Calculated properties

## RbZn2BO3Cl2 [#155]
r2SCAN meta-GGA results
convex hull distance ΔE_hull: 0.0 meV/atom
cohesive energy per atom: 4.38 eV per atom
ρ_calc: 2.94 g cm⁻³

## Li2Np2VS6 [C2/m]
r2SCAN meta-GGA results
convex hull distance ΔE_hull: 55 meV/atom
cohesive energy per atom: 4.79 eV per atom
ρ_calc: 5.18 g cm⁻³
energy of formation including the spin-orbit interaction: -1.670 eV per atom

## Co2NiO6 [#12]
r²SCAN+U+rVV10 results
convex hull distance ΔE_hull: 185 meV/atom
ρ_calc: 5.11 g cm⁻³

## K4Ti2(O2)2F8·H2O [C2/c]
r2SCAN meta-GGA results
convex hull distance ΔE_hull: 83 meV/atom
cohesive energy per atom: 4.49 eV per atom
ρ_calc: 2.65 g cm⁻³

## Rb4HgS3 [Cc]
r²SCAN+rVV10 results
convex hull distance ΔE_hull: 52 meV/atom
cohesive energy per atom: 2.72 eV per atom
ρ_calc: 3.95 g cm⁻³
energy of formation including the spin-orbit interaction: -1.062 eV per atom

## SnMnSr4O8 [#123]
r²SCAN+U results
convex hull distance ΔE_hull: 30 meV/atom
ρ_calc: 5.57 g cm⁻³
energy of formation including the spin-orbit interaction: -2.701 eV per atom

## C11H10ClNO3 [#4]
r²SCAN+rVV10 results
convex hull distance ΔE_hull: 239 meV/atom
cohesive energy per atom: 5.02 eV per atom
ρ_calc: 1.57 g cm⁻³

## Ag3AlF6 [Fm-3m]
r2SCAN meta-GGA results
convex hull distance ΔE_hull: 96 meV/atom
cohesive energy per atom: 3.92 eV per atom
ρ_calc: 5.57 g cm⁻³

## Cd2CuCs3Cl9 [#12]
r²SCAN+U+rVV10 results
convex hull distance ΔE_hull: 19 meV/atom
ρ_calc: 4.12 g cm⁻³

## SnCr2Cs3Cl9 [#5]
r²SCAN+U+rVV10 results
convex hull distance ΔE_hull: 21 meV/atom
ρ_calc: 3.66 g cm⁻³
energy of formation including the spin-orbit interaction: -1.740 eV per atom

## Cd2SrRb3Cl9 [#164]
r²SCAN+rVV10 results
convex hull distance ΔE_hull: 50 meV/atom
cohesive energy per atom: 3.33 eV per atom
ρ_calc: 3.27 g cm⁻³

## HfGaCuSe3 [#63]
r2SCAN meta-GGA results
convex hull distance ΔE_hull: 157 meV/atom
cohesive energy per atom: 4.30 eV per atom
ρ_calc: 6.92 g cm⁻³
energy of formation including the spin-orbit interaction: -0.848 eV per atom

## Sr3K2Br8 [#12]
r²SCAN+rVV10 results
convex hull distance ΔE_hull: 66 meV/atom
cohesive energy per atom: 3.74 eV per atom
ρ_calc: 3.16 g cm⁻³

## Cd4TeSe3 [#215]
r²SCAN+rVV10 results
convex hull distance ΔE_hull: 11 meV/atom
cohesive energy per atom: 2.65 eV per atom
ρ_calc: 5.66 g cm⁻³
energy of formation including the spin-orbit interaction: -0.659 eV per atom

## SnZrSe3 [#12]
r²SCAN+rVV10 results
convex hull distance ΔE_hull: 84 meV/atom
cohesive energy per atom: 4.56 eV per atom
ρ_calc: 5.12 g cm⁻³
energy of formation including the spin-orbit interaction: -1.047 eV per atom

## Na4CdUO6 [C2/m]
r2SCAN meta-GGA results
convex hull distance ΔE_hull: 16 meV/atom
cohesive energy per atom: 4.62 eV per atom
ρ_calc: 5.79 g cm⁻³
energy of formation including the spin-orbit interaction: -2.322 eV per atom

## RuBi2AgO6 [#146]
r2SCAN meta-GGA results
convex hull distance ΔE_hull: 47 meV/atom
cohesive energy per atom: 4.10 eV per atom
ρ_calc: 8.57 g cm⁻³
energy of formation including the spin-orbit interaction: -0.930 eV per atom

## CuCeBaSe3 [#63]
r²SCAN+rVV10 results
convex hull distance ΔE_hull: 0.0 meV/atom
cohesive energy per atom: 4.97 eV per atom
ρ_calc: 5.91 g cm⁻³

## Dy3NS3 [#62]
r2SCAN meta-GGA results
remark: 4f levels left out
convex hull distance ΔE_hull: 6 meV/atom
ρ_calc: 6.79 g cm⁻³

## CuNb2O6 (copper(II) niobate) [#2]
r²SCAN+U results
convex hull distance ΔE_hull: 31 meV/atom
ρ_calc: 5.13 g cm⁻³
lab value: CuNb2O6 (phase not stated): density = 5.6 g/cm³

## C16H40CuN14 [#87]
r²SCAN+rVV10 results
convex hull distance ΔE_hull: 238 meV/atom
cohesive energy per atom: 4.09 eV per atom
ρ_calc: 1.33 g cm⁻³

## CdAsCl [#11]
r²SCAN+rVV10 results
convex hull distance ΔE_hull: 77 meV/atom
cohesive energy per atom: 2.60 eV per atom
ρ_calc: 5.01 g cm⁻³

## FrMgVF6 [Imma]
r²SCAN+U results
convex hull distance ΔE_hull: 0.0 meV/atom
ρ_calc: 4.87 g cm⁻³
energy of formation including the spin-orbit interaction: -3.443 eV per atom

## Co2Fr6O5 [#8]
r²SCAN+U+rVV10 results
convex hull distance ΔE_hull: 9 meV/atom
ρ_calc: 7.39 g cm⁻³
energy of formation including the spin-orbit interaction: -1.250 eV per atom